compound; symmetry; measured; method; remark; result
m-TaS3; -; -; r2SCAN+rVV10; -; "vibrational contribution to the entropy at 50 K 8.8 J/(mol K); vibrational contribution to the entropy at 100 K 28.4 J/(mol K); vibrational contribution to the entropy at 200 K 69.6 J/(mol K); vibrational contribution to the entropy at 298 K 102.0 J/(mol K); vibrational contribution to the entropy at 600 K 166.8 J/(mol K); vibrational contribution to the entropy at 1000 K 216.8 J/(mol K)"
rhombohedral NaCd2Zn2P3; R-3m; -; r²SCAN; -; "vibrational contribution to the entropy at 50 K 40.0 J/(mol K); vibrational contribution to the entropy at 100 K 107.2 J/(mol K); vibrational contribution to the entropy at 200 K 212.0 J/(mol K); vibrational contribution to the entropy at 298 K 284.0 J/(mol K); vibrational contribution to the entropy at 600 K 418.4 J/(mol K); vibrational contribution to the entropy at 1000 K 519.2 J/(mol K)"
triclinic Tl2FeSbO6; P1; -; r2SCAN+U; -; "hull distance 178 meV per atom; electronic density of states at the Fermi level N(E_F) 0.19 per eV per atom; γ_band 4.5 mJ/(mol K²); volumetric mass density 8.78 g/cm^3; formation enthalpy with spin-orbit coupling -1.182 eV per atom"
tetragonal CoNi5; P4/mmm; -; r²SCAN; -; "hull distance 7 meV per atom; cohesive energy per atom 4.67 eV per atom; electronic density of states at the Fermi level N(E_F) 1.05 per eV per atom; γ_band 14.82 mJ/(mol K²); volumetric mass density 9.26 g/cm^3"
orthorhombic CaSc2Ga4; Immm; -; r²SCAN; -; "hull distance 51 meV per atom; cohesive energy per atom 3.67 eV per atom; electronic density of states at the Fermi level N(E_F) 0.60 per eV per atom; γ_band 9.87 mJ/(mol K²); volumetric mass density 4.67 g/cm^3"
cubic CsKMoBr6; F-43m; -; PBEsol+DMFT; -; electronic specific heat coefficient 127.53 mJ/(mol K²)
orthorhombic CaTeO4; Pbcn; -; r²SCAN; -; "vibrational contribution to the entropy at 50 K 7.2 J/(mol K); vibrational contribution to the entropy at 100 K 26.4 J/(mol K); vibrational contribution to the entropy at 200 K 72.0 J/(mol K); vibrational contribution to the entropy at 298 K 111.6 J/(mol K); vibrational contribution to the entropy at 600 K 199.2 J/(mol K); vibrational contribution to the entropy at 1000 K 271.8 J/(mol K)"
WC-type VN; -; VN (Fm-3m): linear thermal expansion coefficient = 9.2 10⁻⁶/K (293 to 1373 K), heat capacity = 38.02 J/(mol K) (298.15 K), standard entropy = 8.91 cal/(mol K) (298 K, S298 - S0, without zero-point entropy); PET-OMAD-S (machine-learned potential); -; "average linear thermal expansion coefficient at 300 K 5.612 ppm/°C; average Grüneisen parameter at 300 K 1.548; heat capacity at constant pressure (300 K) 33.70 J/(mol K); entropy at 298.15 K 21.96 J/(mol K)"
TiIrRhSn; I-4m2; -; PBEsol+DMFT; -; electronic specific heat coefficient 3.008 mJ/(mol K²)
La2FeSi3; Fmmm; -; r²SCAN; -; "hull distance 5 meV per atom; cohesive energy per atom 5.09 eV per atom; electronic density of states at the Fermi level N(E_F) 0.30 per eV per atom; γ_band 4.26 mJ/(mol K²); volumetric mass density 5.32 g/cm^3"
monoclinic La3Ni4Ge2; C2/m; -; r²SCAN; -; "hull distance 64 meV per atom; cohesive energy per atom 4.78 eV per atom; electronic density of states at the Fermi level N(E_F) 0.77 per eV per atom; γ_band 16.20 mJ/(mol K²); volumetric mass density 7.16 g/cm^3"
hexagonal Sc3FeGa3Ge2; P-62m; -; PBEsol+DMFT; -; electronic specific heat coefficient 9.324 mJ/(mol K²)
amorphous Ga17Te77Se6; -; -; r2SCAN+rVV10; a learned potential made the glass; "S_vib(300 K) 5.79 k_B per atom; E_ZPE 19.3 meV per atom"
monoclinic Al4CoNi; P2/m; -; PBEsol+DMFT; -; electronic specific heat coefficient 4.308 mJ/(mol K²)
monoclinic NiCo2IrSe8; P2/m; -; r²SCAN; -; "hull distance 15 meV per atom; cohesive energy per atom 3.79 eV per atom; electronic density of states at the Fermi level N(E_F) 0.23 per eV per atom; γ_band 6.4 mJ/(mol K²); volumetric mass density 7.56 g/cm^3; formation enthalpy with spin-orbit coupling -0.336 eV per atom"
monoclinic LaYRu2Sn2; Cm; -; r²SCAN; -; "hull distance 72 meV per atom; cohesive energy per atom 5.08 eV per atom; electronic density of states at the Fermi level N(E_F) 0.33 per eV per atom; γ_band 4.62 mJ/(mol K²); volumetric mass density 7.92 g/cm^3; formation enthalpy with spin-orbit coupling -0.552 eV per atom"